First-principles data

Within AK13, tetragonal KLi₂PS₄ [No. 121] is found to have a mean electronic relative permittivity of 3.290, a long-wavelength refractive index (mean over directions) of 1.814 and a birefringence (extraordinary less ordinary index) of -0.001.
K2TeI6 [I4/m] was studied in PBEsol, where its mean electronic relative permittivity equals 6.247 and its long-wavelength refractive index (mean over directions) equals 2.499.